First-principles data

Task: estimate the vdW-DF-C09 result for Co4In3Sn2Sb (No. 156).
Answer: volume 18 Å³/atom